First-principles data

We ran DFT (PBEsol) on Au4Li2Pd (space group Immm) and found that its average DOS within approximately ±0.4 eV of the Fermi level is 0.311 states/eV per atom, its GH is 35.66 GPa, its modulus of elasticity (Hill average) is 97.18 GPa, its highest zone-center phonon frequency of the computed cell is 341.7 1/cm, its enthalpy of mixing ΔH_mix from the Immm end members Au4Li3 and Au4Pd3 is -18.73 meV/atom and its Hill-averaged Poisson ratio is 0.362.